DFT results

- Y2NbVO8 [I-4m2]: PET-OMAD-S (machine-learned potential) unit-cell volume (Z = 2) 330.1 Å³
- Sr3Ca2Bi2O2 [P-4m2]: HSE12s volume of the conventional unit cell (9 atoms) 242.4 Å³
- YB4 [P4/mbm]: PET-OMat-S (machine-learned potential) cell volume 202.9 Å³, number of atoms in the cell 20, volume per atom 10.14 Å³
- Ir3Rh [Pm-3m]: DFT (PBEsol) unit cell volume 55.61 Å³, number of atoms in the cell 4
- Mg3Sb2As4 [P-43m]: DFT (PBEsol) unit cell volume 250.3 Å³, number of atoms in the cell 9
- CdInAsS [R3m]: r2SCANh conventional cell volume (hexagonal axes, 12 atoms) 322.3 Å³
- LiLa2CuO2Se2 [P4/nmm]: DFT (r2SCAN) unit cell volume (16 atoms) 297.1 Å³, volume per atom 18.57 Å³
- WRe3 [P-6m2]: DFT (PBEsol) volume of the unit cell (Z = 1) 59.60 Å³
- Th2RuZn [Amm2]: DFT (r2SCAN) unit cell volume 190.5 Å³, number of atoms in the cell 8
- Sn2GeSi [Cm]: mBEEF unit-cell volume 175.2 Å³, number of formula units Z 2
- Sc3AlN4 [I4/mmm]: DFT (LDA) cell volume 164.6 Å³, number of atoms in the cell 16, volume per atom 10.29 Å³
- YZn3P3 [P63/mmc]: r2SCAN+rVV10 unit cell volume (14 atoms) 267.6 Å³
- BaSr3Sb4O14 [Amm2]: DFT (r2SCAN) conventional cell volume 630.8 Å³, number of formula units Z 2
- KNa4CuO2Se [P4/mmm]: DFT (PBEsol) unit cell volume (9 atoms) 186.1 Å³, volume per atom 20.68 Å³
- KIn(TeO3)2 [Pnma]: DFT (LDA) unit-cell volume 587.6 Å³, number of atoms in the cell 40
- LaBiSbO6 [P21/c]: r2SCAN+rVV10 volume of the conventional unit cell (Z = 8) 999.4 Å³, volume per atom 13.88 Å³
- Hf4C2N [C2/m]: DFT (r2SCAN) conventional cell volume (14 atoms) 194.2 Å³
- Ir (iridium): DFT (PBEsol) cell volume V (4 atoms) 56.31 Å³
- Y3ScCu4 [Im-3m]: DFT (PBEsol) volume of the unit cell (Z = 2) 307.7 Å³
- Ge3S2Se [I4/mmm]: DFT (LDA) unit cell volume (Z = 2) 240.4 Å³, volume per atom 20.03 Å³
- NiHgF6 [R-3]: SevenNet-l3i5+D3(BJ) (machine-learned potential) volume of the conventional unit cell (hexagonal axes, Z = 3) 312.6 Å³
- ICl (iodine monochloride) [P21/c]: DFT (LDA) cell volume (Z = 8) 478.6 Å³
- Ba2Co2O5 [Cc]: r2SCAN+U unit cell volume (36 atoms) 567.0 Å³
- InTe (indium monotelluride) [P63/mmc]: PET-OMat-S (machine-learned potential) conventional cell volume (Z = 2) 126.1 Å³
- Sr3ZnIn [P21/m]: DFT (r2SCAN) unit cell volume 376.2 Å³, number of atoms in the cell 10
- MgScAlO4 [R3m]: r2SCAN+rVV10 volume of the unit cell (hexagonal axes) 224.5 Å³, number of atoms in the cell 21
- Nb5Mo5Si6 [Cm]: DFT (r2SCAN) volume of the unit cell (32 atoms) 482.2 Å³
- WMo2N3 [C2/m]: SevenNet-0 (machine-learned potential) conventional cell volume (Z = 4) 246.4 Å³
- α-quartz germanium dioxide [P3221]: rigid-ion Morse (force field) volume of the unit cell 149.6 Å³, number of formula units Z 3, volume per atom 16.62 Å³
- delafossite copper aluminum oxide [R-3m]: r2SCANh cell volume (hexagonal axes) 118.1 Å³, number of formula units Z 3, volume per atom 9.840 Å³
- Co2PdNi2 [R-3m]: SevenNet-l3i5 (machine-learned potential) unit-cell volume (hexagonal axes, 15 atoms) 177.1 Å³, volume per atom 11.81 Å³
- KAsF6 (potassium hexafluoroarsenate) [F-43m]: DFT (r2SCAN) volume of the unit cell 543.7 Å³, number of atoms in the cell 32